According to HSE06 with spin–orbit coupling, HgCdSe2 (space group Cm, monoclinic) has a undoped conductivity over relaxation time (300 K) of 3.5e-05 ×10¹⁸ per Ω m s, a undoped conductivity over relaxation time (600 K) of 0.019 ×10¹⁸ per Ω m s and a undoped conductivity over relaxation time (900 K) of 0.19 ×10¹⁸ per Ω m s.